Calculated properties

* Te (P3121): r2SCAN unit-cell volume (3 atoms) 109.4 Å³
* C$_{10}$H$_{4}$Sb$_{2}$S$_{2}$ (No. 14): r²SCAN+D3(BJ) unit-cell volume (36 atoms) 492.7 Å³
* Be$_{2}$CaN$_{2}$ (No. 164): r2SCAN unit-cell volume (Z = 1) 45.55 Å³, volume per atom 9.110 Å³
* AlMoTi$_{2}$C$_{2}$ (No. 186): PBE unit-cell volume (Z = 2) 149.5 Å³